First-principles data

Within DFT (LDA), ordered TiSb₀.₅P₀.₅ (P6₃/mmc) (in the Zr₂SbP lattice) is found to have a density of states within about 0.2 eV of the Fermi level of 0.500 states/eV per atom.
Within DFT (PBEsol), RhPd (I41/amd) (+2% uniaxial strain along [001]) is found to have a density of states within about 0.2 eV of the Fermi level of 1.736 states/eV per atom, a mean Fermi velocity of 3.060 10⁵ m/s, an energy relative to the unstrained cell of 3.805 meV/atom and a uniaxial stress, positive in tension of 4.369 GPa.
NbRuCu₄ (F4̄3m) was studied in DFT (r2SCAN), where its density of states within about 0.2 eV of the Fermi level equals 0.563 states/eV per atom, its Drude plasma energy (mean over directions) equals 3.155 eV and its resistivity times mean free path, ρλ (mean over directions) equals 15.20 10⁻¹⁶ Ω m².
Within EV93, a (110)-oriented surface of TiNb₂CN₂ (I4/mmm) (t_film = 8.7 Å) is found to have a density of states within about 0.2 eV of the Fermi level of 0.418 states/eV per atom.
Pt₃Rh₃Al₂ (Pmmm) (in the Pt₃Cu₃Al₂ lattice) was studied in DFT (r2SCAN), where its density of states within about 0.2 eV of the Fermi level equals 0.726 states/eV per atom.
Within DFT (PBEsol), a (101̄0)-oriented surface of Sc₃RhAl₃Sn₂ (P6̄2m) (t_film = 6.0 Å) is found to have a density of states within about 0.2 eV of the Fermi level of 0.684 states/eV per atom.
MgCo₂B₂ (I4/mmm) was studied in HSE12s, where its density of states within about 0.2 eV of the Fermi level equals 0.105 states/eV per atom, its shear modulus (Hill average) equals 115.1 GPa, its Young's modulus (Hill average) equals 278.9 GPa, its elastic constant C11 equals 329.4 GPa, its elastic constant C12 equals 83.25 GPa and its elastic constant C13 equals 103.3 GPa.
A (110)-oriented surface of ZrTiPd (P4/mmm) (t_film = 9.0 Å) was studied in DFT (r2SCAN), where its density of states within about 0.2 eV of the Fermi level equals 1.070 states/eV per atom.